PET-OMat-S (machine-learned potential) predicts that MgPd2Ag [Fm-3m] has a unit cell volume of 260.8 Å³, a number of formula units Z of 4 and a volume per atom of 16.30 Å³. DFT-HSE06 predicts that cubic Cs₂NaAsF₆ [Fm3̄m, No. 225] has a unit cell volume of 716.1 Å³ and a number of atoms in the cell of 40. DFT-r2SCAN predicts that orthorhombic Mg₇ZnO₈ [Cmmm, No. 65] has a unit cell volume of 299.1 Å³ and a number of atoms in the cell of 32. PBE+U predicts that monoclinic ZnCo₂O₃ [Cc, No. 9] has a unit cell volume of 295.7 Å³ and a number of formula units Z of 4. r2SCAN+rVV10 gives orthorhombic Cs₃Tl₄Ca₂Cl₁₁ [Imm2, No. 44] a unit cell volume (40 atoms) of 1332 Å³ and a volume per atom of 33.30 Å³. DFT-PBEsol predicts that RhCuAl2 [P4mm] has a unit cell volume of 54.18 Å³ and a number of formula units Z of 1. DFT-r2SCAN predicts that triclinic Hf₄Zr₁₆O₃₇S [P1, No. 1] has a unit cell volume (58 atoms) of 704.1 Å³. EAM (force field) gives AgCuAl [C2/m] (remark: doubtful: it relaxed to a cell whose proportions differ from the given one's by over 8%) a unit cell volume (Z = 4) of 184.5 Å³. DFT-r2SCAN predicts that triclinic Sr₂BiNbO₆ [P1, No. 1] has a unit cell volume (20 atoms) of 312.8 Å³. DFT-PBEsol gives tetragonal spinel LiZnNbO₄ [P4₃22, No. 95] a unit cell volume (Z = 4) of 306.3 Å³ and a volume per atom of 10.94 Å³. DFT-r2SCAN gives monoclinic CoPtGe₂ [P2₁/m, No. 11] a unit cell volume of 116.7 Å³ and a number of atoms in the cell of 8. DFT-r2SCAN predicts that Li2AlF5 [P-3] has a unit cell volume (24 atoms) of 223.2 Å³ and a volume per atom of 9.300 Å³. BLYP predicts that wurtz-stannite Cu₂ZnSiS₄ has a unit cell volume (Z = 2) of 312.5 Å³ and a volume per atom of 19.53 Å³. DFT-r2SCAN gives cubic SbAlO₃ [Pm3̄m, No. 221] a unit cell volume of 51.68 Å³ and a number of formula units Z of 1. r2SCAN+rVV10 gives rhombohedral Ba₂BiI [R3̄m, No. 166] a unit cell volume (hexagonal axes) of 553.0 Å³, a number of atoms in the cell of 12 and a volume per atom of 46.08 Å³. DFT-r2SCAN predicts that monoclinic InAu₂Sb [Cm, No. 8] has a unit cell volume of 185.9 Å³ and a number of atoms in the cell of 8.